With LDA, we obtain for AlCuO6Ti2 (P4/mmm) a conventional cell volume of 105.0 Å³, a number of atoms in the cell of 10 and a volume per atom of 10.50 Å³.